Computed values

1. nickel(111)–rutile-type silica(110) interface: r2SCAN+rVV10 with HSE06 band edges φBn 4.79 eV; vs lab value: Ni on SiO2 (amorphous): Schottky barrier for electrons 3.65 eV (film, metal Fermi level to oxide conduction band edge)
2. molybdenum(110)–yttrium disilicate (110) interface: r2SCAN+rVV10 with HSE06 band edges φBn 1.95 eV
3. tungsten(111)/monolayer antimony telluride junction: r2SCAN+rVV10 with HSE06 band edges (remark: the sheet didn't stay whole; this method failed a lab check: a barrier's change between two contacts, against spectra) φBn 0.0234 eV, φBp 0.711 eV
4. Zr6FeAl2/aluminum arsenide (001) interface: r2SCAN with HSE06 band edges (remark: this method failed its lab check) φBn 0.31 eV, φBp 1.69 eV
5. nickel monoaluminide (110)–Hf-ended strontium hafnate (101) interface: r2SCAN+rVV10 with HSE06 band edges φBn 2.69 eV
6. fcc gold(100)/antiperovskite Na3OCl(100), fit 2: r2SCAN+rVV10 with HSE06 band edges (remark: this method failed a lab check: a barrier's change between two metals on one substrate) φBn 1.88 eV, φBp 1.78 eV
7. W(110) on BaO(110) (rock salt structure): r2SCAN+rVV10 with HSE06 band edges φBn 0.0530 eV
8. orthorhombic trinickel boride (001)/cubic carbon(111), fit 3: r2SCAN+rVV10 with HSE06 band edges (remark: this method failed a lab check: a barrier's change between two metals on one substrate) φBn 4.65 eV, φBp 0.658 eV
9. hexagonal nickel nitride (0001)/trigonal Ag2BaS2(0001): r2SCAN+rVV10 with HSE06 band edges (remark: this method failed a lab check: a barrier's change between two metals on one substrate) φBn 0.31 eV, φBp 1.68 eV
10. hexagonal cobalt(0001)/trigonal magnesium bromide (0001): r2SCAN+rVV10 with HSE06 band edges (remark: this method failed a lab check: a barrier's change between two metals on one substrate) φBn 1.21 eV, φBp 4.24 eV
11. lead(110)/monolayer phosphorene junction: r2SCAN+rVV10 with HSE06 band edges (remark: this method failed a lab check: a barrier's change between two contacts, against spectra) φBn 0.429 eV, φBp 1.089 eV